{"formula": "F-43m InAs(110) on I-42d AgAlTe2(110), fit 2", "xc": "r²SCAN+rVV10 with dielectric-dependent hybrid r²SCAN band edges", "remark": "this method missed its lab check", "valence offset (film less substrate) [eV]": 0.40, "conduction offset (film less substrate) [eV]": -1.60}
{"formula": "film of NiGe(011) on Se(10-10)", "xc": "r²SCAN+rVV10", "remark": "this method failed a lab check: work of separation", "work of separation [J/m²]": 1.13}
{"formula": "Ca1 Cs1 F6 Rh1", "sg": "Imma", "xc": "DFT-r2SCAN", "energy above hull [meV/atom]": 19, "cohesive energy [eV/atom]": 4.41, "density [g/cm³]": 3.99}
{"formula": "Ag(C6H6)(ClO4)", "sg": "Cmcm", "xc": "r²SCAN+rVV10", "net magnetic moment [μB per atom]": 0.0}